| formula | space group | functional | one-dimensional rms displacement of Ag atoms at 298 K [Å] | one-dimensional rms displacement of Sc atoms at 298 K [Å] | one-dimensional rms displacement of P atoms at 298 K [Å] | one-dimensional rms displacement of O atoms at 298 K [Å] |
|---|---|---|---|---|---|---|
| AgScP2O7 | P21/c | r²SCAN | 0.181 | 0.075 | 0.076 | 0.105 |